| formula | symmetry | theory | result |
|---|---|---|---|
| ordered SnS$_{1.5}$Te$_{0.5}$ | No. 156 | r2SCAN+D3(BJ) | conventional cell volume 151.4 Å³; number of atoms in the cell 6; volume per atom 25.23 Å³ |
| rocksalt ZrN | No. 225 | vdW-DF3-opt2 | conventional cell volume (8 atoms) 95.80 Å³ |
| La$_2$Al$_7$ | No. 12 | r²SCAN | conventional cell volume (18 atoms) 382.7 Å³ |
| GaAl$_2$N$_3$ | No. 119 | DFT-LDA | conventional cell volume 126.1 Å³; number of atoms in the cell 12; volume per atom 10.51 Å³ |